Computed values

CePdSn in Pnma, orthorhombic by DFT-r2SCAN -> states at Fermi level with spin-orbit coupling 0.85 per eV per atom
La12Co2Ir5 in C2/m, monoclinic by DFT-r2SCAN -> states at Fermi level with spin-orbit coupling 0.78 per eV per atom, cohesive energy with spin-orbit coupling 5.07 eV/atom
Ti6Ir5Cu in Cmmm, orthorhombic by DFT-r2SCAN -> states at Fermi level with spin-orbit coupling 0.79 per eV per atom, cohesive energy with spin-orbit coupling 6.12 eV/atom
Sc2Au2Zn3 in C2/m, monoclinic by DFT-r2SCAN -> states at Fermi level with spin-orbit coupling 0.48 per eV per atom